Crystal & Theory & Enthalpy of formation [eV/atom] \\
\hline
α-titanium aluminum carbide 312 & vdW-DF-cx & -0.86 \\